Computed values

We ran HSE on Cd1 Na2 S3 Se1 Si1 (P2, No. 3) and found that its relative energy vs. Cm ordering is -0.067 meV atom⁻¹.